Mg6Ni16Si7 in Fm-3m
functional: DFT (r2SCAN)
total magnetic moment per atom: 0.00 Bohr magnetons per atom

orthorhombic Y-123
functional: r2SCAN+D3
remark: in its own antiferromagnetic order
total magnetic moment per atom: 0.00 Bohr magnetons per atom

LiZnAsSe4 in I-4, no. 82
functional: HSEsol
total magnetic moment per atom: 0.00 Bohr magnetons per atom

Ru4ZnAl2Sn intermetallic in P4/mmm, no. 123
functional: r2SCAN+rVV10
total magnetic moment per atom: 0.00 Bohr magnetons per atom

CrAu5 in Pmmm
functional: PBEsol+SOC
total magnetic moment per atom: 0.00 Bohr magnetons per atom

FeIr2B in P63/mmc
functional: DFT (r2SCAN)
total magnetic moment per atom: 0.87 Bohr magnetons per atom

MnFe2Co8Ni intermetallic in Cmm2, no. 35, (010) face, d_slab = 5.2 Å
functional: DFT (r2SCAN)
total magnetic moment per atom: 2.11 Bohr magnetons per atom

strontium bismuth manganese selenide Sr2BiMnSe5 in Cmc21, no. 36
functional: r2SCAN+rVV10
total magnetic moment per atom: 0.44 Bohr magnetons per atom

V5Mn2Zn3 intermetallic in Pmma, no. 51
functional: DFT (r2SCAN)
remark: the magnetic order is undecided
total magnetic moment per atom: 0.09 Bohr magnetons per atom

caesium lithium tungstate in Cc, no. 9
functional: DFT (r2SCAN)
total magnetic moment per atom: 0.00 Bohr magnetons per atom

iron chromium nitride FeCr2N3 in C2/m, no. 12
functional: DFT (r2SCAN)
total magnetic moment per atom: 0.00 Bohr magnetons per atom

KLiWBr6 in P-31c
functional: r2SCAN+U+rVV10
total magnetic moment per atom: 0.22 Bohr magnetons per atom

TaNb2Ru3 in Pmma
functional: DFT (r2SCAN)
total magnetic moment per atom: 0.00 Bohr magnetons per atom

Ra2CuUS5 in Cmc21
functional: r2SCAN+rVV10
total magnetic moment per atom: 0.00 Bohr magnetons per atom

francium tungsten bromide Fr2WBr6 in Fm-3m, no. 225
functional: r2SCAN+U+rVV10
total magnetic moment per atom: 0.00 Bohr magnetons per atom

AgBi7O8Cl8 in P4mm, no. 99
functional: HSE06+D3
total magnetic moment per atom: 0.00 Bohr magnetons per atom